* hexagonal Y₄Co₁₉Ir in #187: r²SCAN magnetisation μ0M in r2SCAN 1.08 T, self-consistent anisotropy field in r2SCAN 15.9 T, self-consistent bound on the energy product in r2SCAN 232 kJ/m³, self-consistent magnetic hardness κ in r2SCAN 2.71